tetragonal FeBe₄ intermetallic (I4/m) | r²SCAN | net moment per formula unit: 0.00 μB
tetragonal Zr₆SnSi₂ (zirconium tin silicide) (I4/mcm) | r²SCAN | net moment per formula unit: 0.00 μB
alpha-MnS | GGA-PBE (remark: not the ground state) | net moment per formula unit: 4.46 μB
hexagonal SrPtP (strontium platinum phosphide) (P6̄m2) | r²SCAN+rVV10 | net moment per formula unit: 0.00 μB
hexagonal NiNb₃Se₆ (nickel niobium selenide) (P6₃22) | r²SCAN | net moment per formula unit: 0.00 μB
Fe2GaSi (P4/mmm) | r²SCAN | net moment per formula unit: 0.20 μB
EuZnSe2 (R-3m) | GGA-PBE (remark: another spin order may be lower) | net moment per formula unit: 6.98 μB
tetragonal LiFeBr₄ (lithium iron bromide) (I4̄) | PBEsol+U (remark: other calculations of this phase find no net moment) | net moment per formula unit: 5.00 μB
SrZnO2 (Pnma) | r²SCAN+rVV10 | net moment per formula unit: 0.00 μB
CsCl-type CdO | r²SCAN | net moment per formula unit: 0.00 μB
orthorhombic Sr₂SnO₄ (strontium tin oxide) (Pbam) | r²SCAN | net moment per formula unit: 0.00 μB
tetragonal ThSn₂O₄ (thorium tin oxide) (I4/mmm) | r²SCAN | net moment per formula unit: 0.00 μB
monoclinic Ag₂BiZnF₈ (silver bismuth zinc fluoride) (P2/m) | r²SCAN | net moment per formula unit: 1.00 μB
cubic Fe₂Au₃C (iron gold carbide) (P4₃32) | GGA-PBE (remark: another spin order may be lower) | net moment per formula unit: 5.66 μB
tetragonal NiCoS₂ (nickel cobalt sulfide) (P4̄m2) | HSE (remark: another spin order may be lower) | net moment per formula unit: 1.0 μB
alpha-Sr3(PO4)2 (R-3m) | r²SCAN | net moment per formula unit: 0.00 μB
Ti2Nb3CrN6 (P3m1) | GGA-PBE (remark: another spin order may be lower) | net moment per formula unit: 2.15 μB
YPtIn (Pnma) | r²SCAN | net moment per formula unit: 0.00 μB
Mn5Os3 (Cmmm) | r²SCAN | net moment per formula unit: 3.26 μB
SbS2ClF6 (Cm) | rev-vdW-DF2 | net moment per formula unit: 0.00 μB
ilmenite NbNaO₃ | HSE | net moment per formula unit: 0.00 μB
orthorhombic RbLiCu₂Cl₄ (rubidium lithium copper chloride) (I222) | r²SCAN+rVV10 | net moment per formula unit: 0.00 μB
orthorhombic RbSrVO₃ (rubidium strontium vanadium oxide) (Cmce) | r²SCAN | net moment per formula unit: 0.00 μB
cubic Ba₂RuZnO₆ (barium ruthenium zinc oxide) (Fm3̄m) | LDA (remark: not the ground state) | net moment per formula unit: 1.83 μB